Simulation summary

## Sn3Mg6Sr2 [P-62m]
r2SCAN meta-GGA results
electron count per formula unit in the interstitial region: 1.24

## Ba6RhIn2 [P21/c]
r2SCAN meta-GGA results
electron count per formula unit in the interstitial region: 0.22

## Be3Os2Fe [P63/mmc]
r2SCAN meta-GGA results
electron count per formula unit in the interstitial region: 0.29

## Er2OBr3 [C2/m]
r2SCAN+rVV10 results
electron count per formula unit in the interstitial region: 0.14